Compound; Space group; Theory; Largest sphere-integrated spin magnetic moment [μB]
V6Ru5Rh; C2/m; DFT (r2SCAN); 0.67